DFT results

orthorhombic Ca<sub>2</sub>N (space group Pbcn) by r²SCAN+rVV10 -> cell volume V (12 atoms) 249.0 Å³, volume per atom 20.75 Å³
HfF4 (space group Fdd2) by r2SCAN meta-GGA -> unit-cell volume 574.5 Å³, number of atoms in the cell 40, volume per atom 14.36 Å³
tetragonal AlAgS<sub>2</sub> (space group P4<sub>2</sub>/m) by TPSS -> volume of the unit cell (Z = 2) 246.8 Å³
(ClO2)PF6 (space group C2/c) by r²SCAN+rVV10 -> unit cell volume (Z = 4) 502.4 Å³, volume per atom 12.56 Å³